PBE+D3(BJ) predicts that Ga<sub>2</sub>TeSe (R3m) has a unit cell volume (hexagonal axes) of 326.0 Å³ and a number of formula units Z of 3. r²SCAN gives Ca<sub>4</sub>Pt<sub>3</sub>Au (P4/mmm) a unit cell volume (8 atoms) of 172.0 Å³.